tetragonal Bi2Fe [I4/mcm]
functional: r2SCAN+DMFT at 600 K with a fixed double counting, paramagnetic, with an assumed rate for phonons
resistivity at 600 K by DMFT: 121 μΩ cm
Seebeck coefficient at 600 K by DMFT: -1.7 μV/K

hexagonal SnCoHf [P-62m]
functional: r2SCAN+DMFT at 600 K with a fixed double counting, paramagnetic, with an assumed rate for phonons
remark: with mostly assumed scattering
resistivity at 600 K by DMFT: 119 μΩ cm
paramagnet's Seebeck coefficient at 600 K by DMFT: 11 μV/K